Simulation summary

At the the RPA on a reaction (on r2SCAN's orbitals) level, LaZnPO [No. 129] shows a ΔE_rxn (RPA) for loss of Zn(s) of 0.63 eV per Zn atom.